According to DFT (r2SCAN), SrSc2ZrO6 (P4/mmm) has a cell volume of 125.9 Å³ and a number of formula units Z of 1.

According to PET-OMAD-S (machine-learned potential), CaGaGeH (P3m1) has a cell volume (Z = 1) of 67.72 Å³.

According to SG4, MgLuScIn (F-43m) has a cell volume of 368.0 Å³ and a number of atoms in the cell of 16.

At the r²SCAN+rVV10 level, Cs<sub>2</sub>SnI<sub>2</sub>Cl<sub>2</sub> (Fmm2) shows a cell volume of 1164 Å³, a number of formula units Z of 4 and a volume per atom of 41.58 Å³.

At the DFT (r2SCAN) level, Pt5Ge2 (C2/c) shows a cell volume (Z = 4) of 453.9 Å³.

According to HSE12+SOC, HfMoC<sub>2</sub> (P6<sub>3</sub>/mmc) has a cell volume (8 atoms) of 87.93 Å³.

According to DFT (r2SCAN), CsGeI3 (R3m) has a cell volume (hexagonal axes) of 661.1 Å³ and a number of atoms in the cell of 15.

At the DFT (LDA) level, Nb<sub>5</sub>As<sub>2</sub>P<sub>3</sub> (P-6m2) shows a cell volume of 161.2 Å³ and a number of formula units Z of 1.

According to r²SCAN+rVV10, ZnAl2SiP4 (Pmc21) has a cell volume (Z = 4) of 628.2 Å³ and a volume per atom of 19.63 Å³.

At the DFT-PBEsol level, Sr3Sc2Cu2O5Se2 (I4/mmm) shows a cell volume (Z = 2) of 436.7 Å³.

At the DFT (r2SCAN) level, V<sub>6</sub>AlP (Pm-3) shows a cell volume of 103.4 Å³ and a number of atoms in the cell of 8.

At the DFT-PBEsol level, PbZn<sub>3</sub>Se<sub>3</sub>Te (Imm2) shows a cell volume (Z = 4) of 832.6 Å³.

At the DFT-PBEsol level, DyAgSi (P-62m) shows a cell volume (Z = 3) of 174.3 Å³.

At the DFT-PBEsol level, SnGeS<sub>4</sub> (I-4) shows a cell volume (12 atoms) of 306.8 Å³ and a volume per atom of 25.56 Å³.

At the DFT-PBEsol level, Ge2Sn2S3Se (R3m) shows a cell volume (hexagonal axes) of 530.2 Å³, a number of atoms in the cell of 24 and a volume per atom of 22.09 Å³.

At the r²SCAN+rVV10 level, Li<sub>4</sub>UO<sub>5</sub> (I4/m) shows a cell volume of 196.0 Å³ and a number of atoms in the cell of 20.

According to DFT-PBEsol, Y<sub>3</sub>RhZn<sub>2</sub> (P4/mmm) has a cell volume of 125.7 Å³ and a number of atoms in the cell of 6.

According to r²SCAN+rVV10, LiInTe2 (Pna21) has a cell volume of 524.3 Å³, a number of formula units Z of 4 and a volume per atom of 32.77 Å³.

At the DFT (r2SCAN) level, WSi<sub>3</sub>C<sub>4</sub> (P3m1) shows a cell volume (Z = 1) of 87.82 Å³.

At the rSCAN level, MgZrRuRh (P4mm) shows a cell volume of 64.54 Å³ and a number of formula units Z of 1.

According to DFT (r2SCAN), SnGeTe<sub>2</sub> (P2/m) has a cell volume of 263.8 Å³ and a number of atoms in the cell of 8.

According to DFT (r2SCAN), NbRuCu (P63/mmc) has a cell volume (6 atoms) of 85.62 Å³ and a volume per atom of 14.27 Å³.

At the DFT-PBEsol level, Mo3NbC2N2 (R-3m) shows a cell volume (hexagonal axes) of 246.7 Å³ and a number of formula units Z of 3.

According to hybrid DFT (HSE06), Ta<sub>6</sub>SnAu (Pm-3) has a cell volume (Z = 1) of 144.8 Å³.